Calculated properties

the CaFeC (001) surface in P4/nmm, No. 129 was studied in r2SCAN+rVV10, where its specific surface energy equals 0.76 J m⁻².